DFT results

ordered ZnSe0.25S0.75 in P-43m, no. 215, Se antisite on the Zn site (Se_Zn) | HSE06 | zero-phonon line for hole capture in charge state -1: 2.19 eV | E_rel (h⁺ capture at q = -1): 1.39 eV | avg. phonon energy (h⁺ capture at q = -1): 15 meV | lower bound on the electron–phonon coupling strength (Huang–Rhys S) for hole capture at defect charge -1: 94.1 | classical barrier for nonradiative hole capture in charge state -1: 0.11 eV | PL peak position for radiative hole capture by the -1 charge state: 0.80 eV
CdHOBr in P63mc, no. 186, (0001) biaxial strain, ε∥ = +4.5%, ε⊥ = 0 | r²SCAN | lowest q = 0 optical phonon frequency ν_opt (minus sign if imaginary): 26.47 cm-1 | direction-averaged optical dielectric constant: 3.704 | static refractive index n(0) averaged over directions: 1.924 | Δn (ne − no): -0.097